* (100) L21 Cu2TiIn surface, outermost layer 2 Cu, subsurface TiIn: DFT (r2SCAN) work function φ 4.5 eV
* Po5Te4I [C2/m], (100) surface: r²SCAN+rVV10 work function φ 4.9 eV